DFT results

| Formula | Symmetry | System | Method | Remark | Result |
|---|---|---|---|---|---|
| rhombohedral AlIr<sub>3</sub>Pu<sub>2</sub> | R-3m | - | DFT-r2SCAN | - | Drude plasma frequency 2.57 eV; root mean square (RMS) electron velocity on the Fermi surface 2.18 ×10⁵ m/s; figure of merit ρ<sub>0λ</sub> 19.3 ×10⁻¹⁶ Ω m²; minimum plasma energy ħω_p 2.43 eV; maximum plasma frequency 2.83 eV; ρ<sub>0λ</sub> along the best axis 16.0 ×10⁻¹⁶ Ω m² |
| orthorhombic Mg<sub>5</sub>Se<sub>4</sub>S | Immm | Li dopant on a Mg site, position 2a, x/a = 0, y/b = 0, z/c = 0 | DD-RSH-CAM | further charges may be stable | (0/-1) level relative to the valence band maximum 0.03 eV; (0/-1) level's depth below the conduction band minimum 3.12 eV |
| K4ZnSb2 | R-3m | - | PET-OMAD-S (machine-learned potential) | - | single-crystal elastic constant C44 0.91 GPa; ν<sub>VRH</sub> 0.389; aggregate compressional wave velocity V<sub>P</sub> 2.493 km s⁻¹; polycrystalline transverse sound velocity 1.062 km s⁻¹; Debye temperature (elastic) 103.3 K |
| orthorhombic Pd<sub>2</sub>CaP | Cmcm | - | DFT-r2SCAN | - | Drude plasma frequency 3.97 eV; root mean square (RMS) electron velocity on the Fermi surface 5.38 ×10⁵ m/s; figure of merit ρ<sub>0λ</sub> 17.6 ×10⁻¹⁶ Ω m²; minimum plasma energy ħω_p 3.41 eV; maximum plasma frequency 4.45 eV; ρ<sub>0λ</sub> along the best axis 15.4 ×10⁻¹⁶ Ω m² |